First-principles data

* monoclinic Na<sub>3</sub>LiNiSeO<sub>6</sub> [C2]: r²SCAN+U local magnetic moment on Ni 1.68 μB
* hexagonal Ce<sub>3</sub>MnBi<sub>5</sub> [P6<sub>3</sub>/mcm]: r²SCAN+rVV10 local magnetic moment on Ce 0.98 μB, local magnetic moment on Mn 4.15 μB
* monoclinic CrCoRu [P2<sub>1</sub>/m]: r2SCAN local magnetic moment on Cr 2.36 μB, local magnetic moment on Co -1.72 μB, local magnetic moment on Ru -0.70 μB
* CoNi6Rh2 [C2/m]: r2SCAN local magnetic moment on Co 2.08 μB, local magnetic moment on Rh 0.69 μB